- SrNi<sub>2</sub>Sn<sub>2</sub> in #129: r2SCAN+rVV10 unit-cell volume (10 atoms) 204.4 Å³, volume per atom 20.44 Å³
- ZrNiGeSi<sub>2</sub> in #65: PBE volume of the conventional unit cell (20 atoms) 316.4 Å³
- BeZnSeTe in #156: PBE volume of the unit cell (4 atoms) 93.05 Å³, volume per atom 23.26 Å³
- In4SbP3 in P-43m: PET-OMat-S (machine-learned potential) volume of the conventional unit cell 230.7 Å³, number of formula units Z 1
- LaYSc<sub>2</sub>O<sub>6</sub> in #121: PBEsol cell volume V 251.1 Å³, number of formula units Z 2
- GaTeBr in #31: HSE06+D3 unit cell volume 184.4 Å³, number of atoms in the cell 6
- ScRu<sub>3</sub>C in #221: PBEsol unit-cell volume 65.56 Å³, number of formula units Z 1
- ordered Ba<sub>0.5</sub>Sr<sub>0.5</sub>TiO<sub>3</sub> in #225: LDA cell volume 477.1 Å³, number of atoms in the cell 40
- fluorite-type PtSn2 in Fm-3m: MS2 unit cell volume 264.5 Å³, number of atoms in the cell 12
- Ta<sub>4</sub>Al<sub>23</sub> in #194: r2SCAN volume of the conventional unit cell 924.6 Å³, number of formula units Z 2, volume per atom 17.12 Å³
- CaTm<sub>3</sub>Mn<sub>4</sub>C<sub>4</sub> in #115: r2SCAN volume of the unit cell (12 atoms) 193.6 Å³
- GeGa2Te4 in R3m: r2SCAN+rVV10 unit-cell volume (hexagonal axes, Z = 3) 567.6 Å³, volume per atom 27.03 Å³
- Hf3TiGa2Si4 in Cm: PBEsol conventional cell volume 322.0 Å³, number of formula units Z 2
- CrVO<sub>3</sub> in #148: PBE volume of the conventional unit cell (hexagonal axes, 30 atoms) 297.6 Å³, volume per atom 9.920 Å³
- GeSi<sub>6</sub>C<sub>7</sub> in #119: GFN1-xTB (tight binding) cell volume V (Z = 2) 319.3 Å³, volume per atom 11.40 Å³
- Sc2CuGa3 in Pmm2: MACE-MPA-0 (machine-learned potential) unit cell volume 103.7 Å³, number of atoms in the cell 6